Computed values

BaGa3Ge (I4mm); PET-MAD-S 1.6 (machine-learned potential); shear modulus (Hill average): 22.43 GPa; Young's modulus (Hill average): 58.44 GPa; elastic constant C11: 65.64 GPa; elastic constant C12: 50.55 GPa; elastic constant C13: 34.23 GPa; elastic constant C33: 75.61 GPa
Cu3PS4 (P-43m); PET-OMAD-S (machine-learned potential); shear modulus (Hill average): 33.52 GPa; Young's modulus (Hill average): 89.88 GPa; elastic constant C11: 121.2 GPa; elastic constant C12: 80.32 GPa; elastic constant C44: 46.73 GPa; Poisson's ratio (Hill average): 0.341